First-principles data

With HSE06, we obtain for Cs1 F4 Nd1 (space group P4/mmm) (remark: 4f levels left out) a calculated bandgap energy of 7.87 eV. With r2SCAN, we obtain for Ba1 Cu2 Te2 (space group Pnma) a calculated bandgap energy of 0.82 eV.